Computed values

NbTa2Hf2C5 (R-3m, #166) by SevenNet-l3i5 (machine-learned potential) -> volume of the unit cell (hexagonal axes) 353.6 Å³, number of formula units Z 3, volume per atom 11.79 Å³
Y12Ni6Sb (Im-3) by r²SCAN -> volume of the unit cell 924.2 Å³, number of atoms in the cell 38, volume per atom 24.32 Å³